Simulation summary

Ba$_{3}$B$_{2}$S$_{6}$ (C2/c) by r2SCAN+rVV10 (remark: without LO-TO splitting) => top optical phonon 862 cm⁻¹
Hg$_{4}$Zn$_{2}$S$_{3}$Se$_{3}$ (P3m1), -1.5% biaxial strain in the (0001) plane by Stillinger-Weber (force field) (remark: without LO-TO splitting) => top optical phonon 425 cm⁻¹
InAgSn$_{8}$ (C222), on the lattice of AgAuSn8 by r2SCAN meta-GGA (remark: without LO-TO splitting) => top optical phonon 152 cm⁻¹
2Ha-tantalum(IV) selenide, +1.6% uniaxial strain along [1-100], other dimensions held by rev-vdW-DF2 (remark: without LO-TO splitting) => top optical phonon 254 cm⁻¹
BaZnCr$_{2}$O$_{8}$ (R$\bar{3}$) by r2SCAN meta-GGA (remark: without LO-TO splitting) => top optical phonon 953 cm⁻¹
Sr$_{2}$GaAl$_{7}$ (P$\bar{4}$m2) by SevenNet-0 (machine-learned potential) (remark: without LO-TO splitting) => top optical phonon 307 cm⁻¹
MoSi2-type Au2Al (I4/mmm), +3% biaxial strain in the (110) plane by EAM (force field) (remark: without LO-TO splitting) => top optical phonon 208 cm⁻¹
C$_{12}$H$_{8}$MnN$_{4}$S$_{2}$ (C2/c) by r2SCAN+rVV10 (remark: without LO-TO splitting) => top optical phonon 3222 cm⁻¹